{"compound": "Al2SiO5", "space_group": "I41/amd", "system": "temperature: 600, mass of: Al, mass: 52.0", "method": "Boltzmann equation in r2SCAN, with Al's mass set to 52", "share of the lattice thermal conductivity that is tunnelling between modes at 600 K by the Boltzmann equation in r2SCAN, with one element's mass changed [%]": 14.92, "share of the heat-carrying phonons' scattering that is by four-phonon collisions at 600 K by the Boltzmann equation in r2SCAN, with one element's mass changed [%]": 12.4, "free path beyond which half of the heat is carried at 600 K by the Boltzmann equation in r2SCAN, with one element's mass changed [nm]": 9.8, "lattice thermal conductivity along a at 600 K by the Boltzmann equation in r2SCAN, with one element's mass changed [W/(m K)]": 8.66, "lattice thermal conductivity along b at 600 K by the Boltzmann equation in r2SCAN, with one element's mass changed [W/(m K)]": 8.66, "lattice thermal conductivity along c at 600 K by the Boltzmann equation in r2SCAN, with one element's mass changed [W/(m K)]": 3.72}